Within PBEsol, YZn₂Ge₂ (No. 164) is found to have a lowest zone-center optical phonon frequency (negative if imaginary) of 62.66 cm⁻¹.